[r²SCAN] HfCo2Au [P4/mmm, #123]: states at the Fermi level per eV per atom of its element (Hf 5d) = 0.071, states at the Fermi level per eV per atom of its element (Co 3d) = 0.43, states at the Fermi level per eV per atom of its element (Au 5d) = 0.048
[r²SCAN] NpCoGe [P-1, #2]: states at the Fermi level per eV per atom of its element (Np 6d) = 0.42, states at the Fermi level per eV per atom of its element (Np 5f) = 0.62, states at the Fermi level per eV per atom of its element (Co 3d) = 0.76, states at the Fermi level per eV per atom of its element (Ge 4s) = 0.009, states at the Fermi level per eV per atom of its element (Ge 4p) = 0.37
[r2SCAN+rVV10] HgPtCl5 [C2/c, #15]: states at the Fermi level per eV per atom of its element (Hg 5d) = 0.002, states at the Fermi level per eV per atom of its element (Pt 5d) = 0.25, states at the Fermi level per eV per atom of its element (Cl 3p) = 0.045
[r²SCAN] Fe12As5 [R32, #155]: states at the Fermi level per eV per atom of its element (Fe 3d) = 0.51, states at the Fermi level per eV per atom of its element (As 4s) = 0.014, states at the Fermi level per eV per atom of its element (As 4p) = 0.17